Calculated properties

compound & symmetry & case & theory & remark & result \\
\hline
Mg5Cu & C2/m & - & r2SCAN & - & electronic DOS at the Fermi energy 0.34 per eV per atom \\
Na3OCl & Pm-3m & holes & HSE06 with spin–orbit coupling & The holes are so heavy that they may hop rather than move in bands, which the calculation assumes & thermopower at 900 K for a doping level of 1e+18 cm⁻³ 934 μV/K; thermopower at 900 K for a doping level of 1e+19 cm⁻³ 735 μV/K; thermopower at 900 K for a doping level of 1e+20 cm⁻³ 537 μV/K; thermopower at 900 K for a doping level of 1e+21 cm⁻³ 339 μV/K \\
NbSn5 & Pmma & vanadium incorporated on the niobium sublattice, 1 of 4 replaced & PBEsol & - & density of electronic states g(E) within roughly 0.4 eV on either side of the Fermi level 0.526 states/eV per atom \\
HfPd5In2 & I4/mmm & - & r2SCAN & - & absorption cross section per unit volume of a small sphere in water from 400 to 700 nm 9.8 μm²/μm³; absorption cross section per unit volume of a small sphere in water from 700 to 1350 nm 4.9 μm²/μm³ \\
Na3Tm2InSe6 & C2/m & V_Se defect, Wyckoff 8j, x = 0.24, y = 0.34, z = 0.73 & HSE06 & further charges may be stable; 4f levels left out & charge-state transition level (2+/0) referenced to the VBM 1.42 eV; charge-state transition level (2+/0) under the CBM 0.78 eV \\
CuSi2P3 & Cc & Cu_i defect & r²SCAN with HSE06 band edges & - & unpaired-spin count for q = +1 0.00; unpaired-spin count for q = 0 1 \\
Rb3DyBi2S6 & C2/m & - & r²SCAN+rVV10 & 4f levels left out & hull distance 0.0 meV/atom; density 5.11 g/cm^3 \\
NbNi9As2 & P4/mmm & - & r2SCAN & - & shear modulus 76.5 GPa; Young's modulus (Y) 204 GPa; lateral contraction ratio ν 0.33; density 9.24 g/cm^3; bulk modulus B 202 GPa; universal elastic anisotropy index 0.12 \\
CoNi5Ga2 & Pbam & - & r2SCAN & - & Co 3d orbital occupancy per atom 7.7; band center ε_3d − EF of occupied Co states -2.82 eV; Ni 3d orbital occupancy per atom 8.8; band center ε_3d − EF of occupied Ni states -1.97 eV; Ga 4s orbital occupancy per atom 1.3; band center ε_4s − EF of occupied Ga states -7.49 eV \\
Nb3Si2 & P4/mbm & - & r2SCAN & - & average linear TEC at T = 100 K 3.3 ×10⁻⁶ K⁻¹; average linear TEC at T = 200 K 5.7 ×10⁻⁶ K⁻¹; average linear TEC at room temperature 6.5 ×10⁻⁶ K⁻¹; average linear TEC at T = 400 K 6.9 ×10⁻⁶ K⁻¹; average linear TEC at T = 500 K 7.1 ×10⁻⁶ K⁻¹; average linear TEC at T = 700 K 7.3 ×10⁻⁶ K⁻¹ \\
C4H8N2S2 & C2/c & - & G0W0+BSE & - & binding energy of the first direct exciton 1.954 eV; E_opt (first bright exciton) 5.163 eV; index of refraction at 589 nm (excitons included) 1.825 \\
AlSiP & R3m & - & HSE06 & - & calculated band gap Eg 1.75 eV \\
Mg2Pd4Ag3 & C2/m & - & r2SCAN & - & Pd 4d orbital occupancy per atom 9.6; band center ε_4d − EF of occupied Pd states -2.52 eV; Ag 4d orbital occupancy per atom 9.9; band center ε_4d − EF of occupied Ag states -4.87 eV \\
Ti2CN & Imma & - & r2SCAN & - & ΔEf -1.50 eV/atom \\
non-crystalline gallium-oxygen (40 at.% Ga and 60 at.% O) & - & Mg_Ga defect, averaged over sites & HSE06 & this method failed its lab check; a learned potential made the glass & charge-state transition level (0/−) referenced to the VBM 1.04 eV; charge-state transition level (0/−) under the CBM 2.71 eV \\
Bi3Te4 & C2/m & - & r²SCAN+rVV10 & - & CIELAB lightness 82; CIELAB a* (+ red, − green) -3; colour coordinate b* 2; C* 3 \\
LuAgSSe & R-3m & biaxial ε∥ = +3%, (11-20) plane & HISS & - & calculated lowest direct bandgap 2.584 eV \\
MgPd2PtO6 & Cmmm & - & HSE06 & - & calculated Eg^dir 0.48 eV; calculated E_gap with SO coupling 0.29 eV; calculated lowest direct bandgap including spin-orbit interaction 0.29 eV \\
Sr5Mo2N7 & P-1 & - & r²SCAN shifted to the HSE06 gap & - & calculated absorption onset relative to the band gap 0.21 eV; direct-transition absorption onset at α = 10 × 10⁴ cm⁻¹ 3.63 eV; absorption coefficient at 589 nm from direct transitions 0.10 per μm; ideal PCE at 0.5 μm absorber thickness (direct transitions only) 15.0 % \\
V8Mo3(110) & C2/m & d_slab = 7.9 Å & PBEsol & - & density of electronic states g(E) within roughly 0.2 eV on either side of the Fermi level 1.171 states/eV per atom \\
Zn3Al2Te6 & R3 & at 300 K & r²SCAN+rVV10 & - & median heat-carrier MFP 120 nm; median group velocity vg of the heat carriers 1.8 km/s; median relaxation time of heat-carrying phonons 64 ps \\
SrCr2O7 & P42/nmc & - & r2SCAN & - & hull distance 0.0 meV/atom; cohesive energy Ec 5.07 eV/atom; density 3.38 g/cm^3 \\
Sc4Mg5Ni2 & P2/m & - & r2SCAN & - & elastic modulus c46 -3.2 GPa \\
BiTeCl on GaSe & - & - & HSE06 with r²SCAN's spin-orbit shift & - & calculated bandgap of GaSe 2.98 eV \\